Simulation summary

Q: What does r2SCAN give for La$_3$Pt$_2$CuIn$_3$ (P-62m, No. 189)?
A: The intrinsic resistivity at 300 K is 42.0 micro-ohm cm.

Q: What does r2SCAN give for Dy$_2$RhAg (Fm-3m, No. 225)?
A: The intrinsic resistivity at 300 K is 15.0 micro-ohm cm.

Q: What does PBEsol give for Hf2MoCu (P4/mmm) (on the lattice of Hf2MoPt)?
A: The intrinsic resistivity at 300 K is 26.6 micro-ohm cm.

Task: estimate the r2SCAN result for Y$_3$In$_5$ (Cmcm, No. 63).
Answer: intrinsic resistivity at 300 K 44.0 micro-ohm cm

Q: What does r2SCAN give for HfZrSbN (P-6m2)?
A: The intrinsic resistivity at 300 K is 30.2 micro-ohm cm.

Task: estimate the r2SCAN result for PdNiGe2 (Pmc21) (on the lattice of CoNiGe2).
Answer: intrinsic resistivity at 300 K 10.7 micro-ohm cm

Q: What does r2SCAN give for Y4GaGe3 (Pmm2)?
A: The intrinsic resistivity at 300 K is 33.0 micro-ohm cm.

Q: What does PBEsol give for La$_2$SnTe$_7$ (Cmmm, No. 65)?
A: The intrinsic resistivity at 300 K is 39.3 micro-ohm cm.

Q: What does r2SCAN give for Ta$_4$NbW (P4/mmm, No. 123)?
A: The intrinsic resistivity at 300 K is 16.0 micro-ohm cm.

Q: What does PBEsol give for Hf$_3$ZnAl$_2$ (P4/mmm, No. 123)?
A: The intrinsic resistivity at 300 K is 29.1 micro-ohm cm.